* Nb3C2As in No. 194: r2SCAN+D3(BJ) volume of the conventional unit cell 157.0 Å³, number of atoms in the cell 12
* Pb2CGe in No. 115: DFT-PBE volume of the conventional unit cell (4 atoms) 103.6 Å³